First-principles data

[PET-MAD-S 1.6 (machine-learned potential)] Cd4SSe2Te (space group Cm): unit cell volume = 470.2 Å³, number of formula units Z = 2
[r2SCAN] Y2Fe4Co13 (space group R3m): cell volume V (hexagonal axes) = 734.2 Å³, number of formula units Z = 3, volume per atom = 12.88 Å³
[rVV10] silver tricyanomethanide (AgC4N3) (space group Ima2): unit cell volume (Z = 4) = 491.3 Å³
[MACE-MPA-0 (machine-learned potential)] Lu6TaO12 (space group R-3): unit cell volume (hexagonal axes, 57 atoms) = 733.2 Å³
[MACE-MPA-0 (machine-learned potential)] NbCoSi (space group F-43m): cell volume (12 atoms) = 183.3 Å³
[r2SCAN+rVV10] Bi3Sb6Te (space group R3m): unit cell volume (hexagonal axes, 30 atoms) = 958.2 Å³, volume per atom = 31.94 Å³
[HSE06] MgGa5O8 (space group F-43m): unit-cell volume (Z = 4) = 596.1 Å³
[PBEsol] HfNbN2 (space group P4/mmm): conventional cell volume = 43.74 Å³, number of formula units Z = 1
[BEEF-vdW] Ba3GeS4 (space group P4/mmm): unit cell volume = 248.8 Å³, number of formula units Z = 1, volume per atom = 31.10 Å³
[r2SCAN] Zn2Pt3O8 (space group R-3m): cell volume V (hexagonal axes) = 450.1 Å³, number of formula units Z = 3, volume per atom = 11.54 Å³
[r2SCAN] K2Zn6O7 (space group P42/mnm): unit cell volume (Z = 2) = 389.7 Å³, volume per atom = 12.99 Å³
[optB88-vdW] InBNP (space group P3m1): volume of the unit cell (Z = 1) = 57.68 Å³, volume per atom = 14.42 Å³
[r2SCAN] MgCo6Ge6 (space group P6/mmm): unit cell volume (13 atoms) = 166.1 Å³
[r2SCAN] TiMo3C3 (space group Pm-3m): cell volume (7 atoms) = 78.33 Å³
[r2SCAN] Co2Si-type dinickel germanide: unit cell volume = 138.7 Å³, number of atoms in the cell = 12
[r2SCAN+rVV10] In2Ga3AlAs6 (space group Pc): cell volume = 582.2 Å³, number of atoms in the cell = 24